Computed values

Crystal & Space group & Method & Computed band gap [eV] \\
\hline
K3AuO & Pm-3m & GGA-PBE & 0.56 \\